First-principles data

Formula  Space group  System  Method  Remark  Result
KYO2  R-3m  -  r2SCAN  -  one-dimensional rms displacement of K atoms at 298 K 0.107 Å; one-dimensional rms displacement of Y atoms at 298 K 0.067 Å; one-dimensional rms displacement of O atoms at 298 K 0.080 Å
Zr2PdH2  I4/mmm  -  r2SCAN  -  average partial charge on zirconium by Bader partitioning 1.54 e; average partial charge on palladium by Bader partitioning -1.59 e; average partial charge on hydrogen by Bader partitioning -0.74 e
Co7Si16As  Fm-3m  dilute As solute  r2SCAN  -  dopant solution energy 0.49 eV; enthalpy of solution of the dopant at saturation 0.63 eV; volume change per dopant atom 2.8 Å^3
C12H10N4  P21/c  -  r²SCAN+rVV10  -  hole effective mass at 3 degrees from the crystallographic a direction 12 mₑ; hole effective mass along b 18 mₑ; effective mass of holes at 3° to the ab-plane normal 28 mₑ
Co3Ga2Ge  Cmmm  dilute Fe solute  r2SCAN  it replaces Ge  enthalpy of dissolution per solute atom at saturation -0.35 eV; volume change -1.1 Å³ per solute atom; impurity moment μ_imp 3.1 μB
TaNiCuAl  F-43m  -  r2SCAN  -  average volume per atom 13 Å^3/atom
P2/c ZnWO4(110) on Cmcm MgTi2O5(001)  -  -  r²SCAN+rVV10  -  separation work 1.33 J m-2; shortest interatomic distance across the interface 1.96 Å; interface dipole barrier 1.64 eV
CrTiO4  P21/c  -  r²SCAN+U  -  logarithmic volume derivative of the magnetic moment 1.15; incompressibility K 243 GPa